Compound & Symmetry & Theory & Result \\
\hline
Hf$_3$MgZnZr & I4/mmm, no. 139 & PET-OMat-S (machine-learned potential) & volume of the conventional unit cell 516.9 Å³; number of atoms in the cell 24; volume per atom 21.54 Å³ \\
CdHg$_2$S$_6$Zn$_3$ & Cm, no. 8 & MACE-MPA-0 (machine-learned potential) & volume of the conventional unit cell 560.9 Å³; number of formula units Z 2 \\
Au$_2$BiCd & P$\bar{6}$m2, no. 187 & DFT-r2SCAN & volume of the conventional unit cell 94.60 Å³; number of atoms in the cell 4; volume per atom 23.65 Å³ \\
cubic inverse perovskite OSiSr$_3$ & - & MACE-MPA-0 (machine-learned potential) & volume of the conventional unit cell (Z = 1) 128.5 Å³ \\
O$_{21}$S$_6$Y$_2$ & P$\bar{1}$, no. 2 & DFT-r2SCAN & volume of the conventional unit cell (Z = 2) 753.4 Å³ \\
BiSY & P4/nmm, no. 129 & rev-vdW-DF2 & volume of the conventional unit cell 155.6 Å³; number of atoms in the cell 6; volume per atom 25.94 Å³ \\
BGaP$_2$ & P$\bar{4}$m2, no. 115 & r²SCAN+rVV10 & volume of the conventional unit cell 62.21 Å³; number of formula units Z 1; volume per atom 15.55 Å³ \\
8H-CSi & - & DFT-PBEsol & volume of the conventional unit cell 166.2 Å³; number of formula units Z 8 \\
CIn$_2$Pb & P6$_3$/mmc, no. 194 & r²SCAN+SOC & volume of the conventional unit cell 167.9 Å³; number of atoms in the cell 8; volume per atom 20.99 Å³ \\
paraguanajuatite (Bi$_2$Se$_3$) & - & GFN1-xTB (tight binding) & volume of the conventional unit cell (hexagonal axes) 383.9 Å³; number of formula units Z 3 \\
Cu$_4$F$_8$Rb & C2/m, no. 12 & r²SCAN+U & volume of the conventional unit cell 455.8 Å³; number of atoms in the cell 26; volume per atom 17.53 Å³ \\
F$_{14}$H$_4$KNSi & P1, no. 1 & DFT-r2SCAN & volume of the conventional unit cell (Z = 1) 262.3 Å³ \\
S$_3$Zr & P2$_1$/m, no. 11 & r²SCAN+rVV10 & volume of the conventional unit cell 167.4 Å³; number of atoms in the cell 8 \\
Ge$_2$Hf$_2$NbTa & Immm, no. 71 & vdW-DF-cx & volume of the conventional unit cell (12 atoms) 217.1 Å³; volume per atom 18.09 Å³ \\
CeFSe & P4/nmm, no. 129 & vdW-DF2 & volume of the conventional unit cell 130.1 Å³; number of atoms in the cell 6; volume per atom 21.68 Å³ \\
Br$_5$Cs$_4$K & R$\bar{3}$m, no. 166 & r²SCAN+rVV10 & volume of the conventional unit cell (hexagonal axes) 1333 Å³; number of formula units Z 3; volume per atom 44.43 Å³ \\
BaCa$_2$ & Fd$\bar{3}$m, no. 227 & DFT-r2SCAN & volume of the conventional unit cell (24 atoms) 1281 Å³; volume per atom 53.36 Å³ \\
LaF3 & P63/mmc & PET-MAD-S 1.6 (machine-learned potential) & volume of the conventional unit cell (Z = 2) 110.0 Å³ \\
Ag$_2$BeGeSe$_4$ & I$\bar{4}$, no. 82 & SCAN+rVV10 & volume of the conventional unit cell (Z = 2) 361.9 Å³ \\
ZrSe2I2 & C2/m & r²SCAN+rVV10 & volume of the conventional unit cell (20 atoms) 652.8 Å³; volume per atom 32.64 Å³ \\
SnGeO4 & P21/c & DFT-PBE & volume of the conventional unit cell 133.5 Å³; number of atoms in the cell 12; volume per atom 11.13 Å³ \\
Ni$_5$Zn & P$\bar{6}$2m, no. 189 & DFT-r2SCAN & volume of the conventional unit cell (6 atoms) 65.10 Å³; volume per atom 10.85 Å³ \\
La$_2$O$_4$Zn & Cmce, no. 64 & r²SCAN+rVV10 & volume of the conventional unit cell (Z = 4) 388.4 Å³ \\
NaLaIn2I6 & R3 & DFT-HSE06 & volume of the conventional unit cell (hexagonal axes) 1391 Å³; number of atoms in the cell 30 \\
W3NbGe2Si6 & C2/m & DFT-PBE & volume of the conventional unit cell 345.0 Å³; number of formula units Z 2 \\
As$_5$La$_3$Mo & P2$_1$/c, no. 14 & r²SCAN+rVV10 & volume of the conventional unit cell (72 atoms) 1864 Å³ \\
BaMgSeTe & R3m, no. 160 & SevenNet-l3i5+D3(BJ) (machine-learned potential) & volume of the conventional unit cell (hexagonal axes, 12 atoms) 356.7 Å³; volume per atom 29.72 Å³ \\
N$_4$Ti$_3$Zr$_3$ & Cm, no. 8 & PW91 & volume of the conventional unit cell 263.9 Å³; number of formula units Z 2; volume per atom 13.19 Å³ \\
chalcopyrite AgInS2 & I-42d & MACE-MPA-0+D3(BJ) (machine-learned potential) & volume of the conventional unit cell 389.6 Å³; number of formula units Z 4 \\
SrCaBi2O6 & R3 & DFT-PBEsol & volume of the conventional unit cell (hexagonal axes) 453.9 Å³; number of formula units Z 3 \\
BeCaH$_4$ & I4$_1$/amd, no. 141 & DFT-r2SCAN & volume of the conventional unit cell (24 atoms) 258.7 Å³ \\
YScNb2O8 & P2 & MACE-MPA-0 (machine-learned potential) & volume of the conventional unit cell 151.8 Å³; number of atoms in the cell 12 \\